MS2 predicts that Au (Fm-3m) has a unit cell volume of 68.63 Å³ and a number of atoms in the cell of 4.

PET-OMat-S (machine-learned potential) gives Al2Cu (Cmmm) a volume of the conventional unit cell of 174.1 Å³ and a number of formula units Z of 4.

r2SCAN+rVV10 gives In2CdGeAs4 (I-4) a cell volume V (Z = 2) of 424.5 Å³.

LDA gives GeSi5 (Imm2) a unit cell volume of 238.7 Å³, a number of atoms in the cell of 12 and a volume per atom of 19.90 Å³.

PET-MAD-S 1.6 (machine-learned potential) predicts that Cs2TeCl6 (Fm-3m) has a unit-cell volume (Z = 4) of 1173 Å³ and a volume per atom of 32.59 Å³.

r2SCAN predicts that RhW4 (I4/mmm) has a volume of the conventional unit cell of 156.1 Å³, a number of atoms in the cell of 10 and a volume per atom of 15.61 Å³.

PET-MAD-S 1.6 (machine-learned potential) predicts that NbVCB (R3m) has a volume of the unit cell (hexagonal axes) of 127.6 Å³, a number of atoms in the cell of 12 and a volume per atom of 10.63 Å³.

PBE0 gives Cu12Sb4S13 (I-43m) a cell volume (58 atoms) of 1122 Å³.